Calculated properties

According to DFT (PBEsol), the magnesium cadmium zinc telluride MgCd₂ZnTe₄ in Amm2, #38 has a unit-cell volume (16 atoms) of 516.9 Å³. At the PET-OMAD-S (machine-learned potential) level, TiIrCo2Si4 in Pm shows a unit cell volume of 98.39 Å³, a number of formula units Z of 1 and a volume per atom of 12.30 Å³. According to r2SCAN+rVV10, HfSnTe3 in Pnma has a cell volume of 656.2 Å³, a number of formula units Z of 4 and a volume per atom of 32.81 Å³. At the OFR2 level, BiTe in Fm-3m shows a unit cell volume of 261.7 Å³, a number of formula units Z of 4 and a volume per atom of 32.71 Å³. According to DFT (r2SCAN), Sr₂PtAl intermetallic in R3m, #160 has a cell volume V (hexagonal axes, Z = 3) of 408.8 Å³. At the DFT (r2SCAN) level, CaMg2S3 in C2/m shows a conventional cell volume of 466.0 Å³, a number of atoms in the cell of 24 and a volume per atom of 19.42 Å³. According to PET-OMat-S (machine-learned potential), the sodium gold sulfide NaAuS in Cmcm, #63 has a unit cell volume of 292.0 Å³ and a number of atoms in the cell of 12. According to DFT (r2SCAN), the iron nitride FeN₂ in Pnnm, #58 has a volume of the conventional unit cell of 48.30 Å³ and a number of formula units Z of 2. At the DFT (PBEsol) level, antifluorite Mg₂Pb shows a cell volume V of 318.8 Å³ and a number of formula units Z of 4. According to PET-OMat-S (machine-learned potential), NiBi2O6 in P42/mnm has a conventional cell volume of 239.1 Å³ and a number of atoms in the cell of 18. At the PET-OMat-S (machine-learned potential) level, the lithium copper lead nitride LiCuPbN₂ in P4̄m2, #115 shows a unit-cell volume of 66.95 Å³, a number of atoms in the cell of 5 and a volume per atom of 13.39 Å³. According to Stillinger-Weber (force field), Hg3Cd3SSe5 in P3m1 has a cell volume of 328.5 Å³ and a number of atoms in the cell of 12. At the PET-MAD-S 1.6 (machine-learned potential) level, BaCaMg in Imma shows a volume of the unit cell of 509.9 Å³, a number of atoms in the cell of 12 and a volume per atom of 42.49 Å³. According to DFT (PBEsol), Cs₂MgSiTe₄ in I4̄2m, #121 has a conventional cell volume (16 atoms) of 582.6 Å³ and a volume per atom of 36.41 Å³. At the DFT (PBEsol) level, Cd₂BiSbAs₂O₁₀ in P1, #1 shows a conventional cell volume of 229.1 Å³ and a number of atoms in the cell of 16. According to DFT (PBEsol), SrVSbO₆ in P1, #1 has a unit-cell volume (Z = 1) of 124.9 Å³.